Calculated properties

Task: estimate the DFT-r2SCAN result for orthorhombic Gd1 In1 Pt4 in C222₁, no. 20 (remark: the magnetic order is undecided).
Answer: net magnetic moment 1.18 μB/atom

Task: estimate the DFT-r2SCAN result for Ni3Bi5S2 in P-3m1.
Answer: net magnetic moment 0.00 μB/atom

Task: estimate the DFT-r2SCAN result for rhombohedral Al1 Co6 Lu6 Ni16 in R3̄m, no. 166.
Answer: net magnetic moment 0.45 μB/atom

Q: What does DFT-r2SCAN give for monoclinic Ga1 O10 Rb2 Ta3 in Cm, no. 8?
A: The net magnetic moment is 0.00 μB/atom.

Q: What does DFT-PBE give for UNb3 in P4/mmm?
A: The net magnetic moment is 0.00 μB/atom.

Task: estimate the DFT-r2SCAN result for Li2Al3O4N in Cmc21.
Answer: net magnetic moment 0.00 μB/atom

Task: estimate the r2SCAN0 result for monoclinic Be1 Cl3 Li1 in Cc, no. 9.
Answer: net magnetic moment 0.00 μB/atom

Q: What does HSEsol give for In4SnTeBr4 in Imm2?
A: The net magnetic moment is 0.00 μB/atom.

Q: What does r2SCAN+rVV10 give for triclinic Cl1 O4 S1 Sb1 in P1̄, no. 2?
A: The net magnetic moment is 0.00 μB/atom.

Task: estimate the r2SCAN+rVV10 result for orthorhombic Ag1 S2 Tm1 in Pmc2₁, no. 26 (remark: 4f moments left out).
Answer: net magnetic moment 0.00 μB/atom

Task: estimate the r2SCAN+rVV10 result for post-perovskite CaPtO₃.
Answer: net magnetic moment 0.00 μB/atom

Task: estimate the r2SCAN+rVV10 result for tetragonal F5 H4 K1 in I4₁/a, no. 88.
Answer: net magnetic moment 0.00 μB/atom